* Ag₄KCsRb₂S₄ (C2/m), +2% biaxial strain in the (100) plane, other dimensions held: HSE06 hybrid DFT lowest optical phonon frequency at Γ (imaginary shown as negative) 42.24 cm^-1
* NbHfCo₄Si₄ (Cmmm), +0.8% uniaxial strain along [100]: HSE06 hybrid DFT lowest optical phonon frequency at Γ (imaginary shown as negative) 123.0 cm^-1
* Zn₂MgTe₃ (Cmc2₁): MACE-MPA-0 (machine-learned potential) lowest optical phonon frequency at Γ (imaginary shown as negative) 40.67 cm^-1
* Cu₂AgZn₃ (P4/mmm): PET-OMAD-S (machine-learned potential) lowest optical phonon frequency at Γ (imaginary shown as negative) 84.52 cm^-1
* La₆Sb₃Se₂S (C2/m), +1.5% uniaxial strain along [010]: DFT (PBEsol) lowest optical phonon frequency at Γ (imaginary shown as negative) 55.31 cm^-1
* pyrite-type MgO₂, -1% biaxial strain in the (001) plane: DFT (PBEsol) lowest optical phonon frequency at Γ (imaginary shown as negative) 215.4 cm^-1, mean high-frequency relative permittivity 3.021, long-wavelength refractive index n∞ averaged over polarisation directions 1.738
* PbZnAg₂S₄ (I4̄), -1% biaxial strain in the (001) plane: r2SCAN meta-GGA lowest optical phonon frequency at Γ (imaginary shown as negative) 30.39 cm^-1
* Zn₃Cd₄S₆Se (R3m), +1% biaxial strain in the (0001) plane, other dimensions held: HSE06 hybrid DFT lowest optical phonon frequency at Γ (imaginary shown as negative) 26.24 cm^-1
* RuCu2Al (F-43m): vdW-DF-C09 lowest optical phonon frequency at Γ (imaginary shown as negative) 185.7 cm^-1
* CsCl-type InRh (Pm3̄m), -0.8% biaxial strain in the (110) plane: DFT-LDA lowest optical phonon frequency at Γ (imaginary shown as negative) 178.9 cm^-1
* ordered EuSe₀.₂₅Te₀.₇₅ (R3̄m): r2SCAN meta-GGA lowest optical phonon frequency at Γ (imaginary shown as negative) 48.28 cm^-1
* AuMoV₂ (P4/mmm), on the lattice of Ti2MoAu: HSE06 hybrid DFT lowest optical phonon frequency at Γ (imaginary shown as negative) 91.08 cm^-1
* Ca3SnF2 (Cmcm): r2SCAN meta-GGA lowest optical phonon frequency at Γ (imaginary shown as negative) 51.03 cm^-1
* SrCsSb₂As₂ (Pm): MACE-MPA-0 (machine-learned potential) lowest optical phonon frequency at Γ (imaginary shown as negative) 30.41 cm^-1
* Nb₂S (P4/nmm): BEEF-vdW lowest optical phonon frequency at Γ (imaginary shown as negative) 66.61 cm^-1
* ScAlTa2O8 (Cmmm): MACE-MPA-0 (machine-learned potential) lowest optical phonon frequency at Γ (imaginary shown as negative) 37.40 cm^-1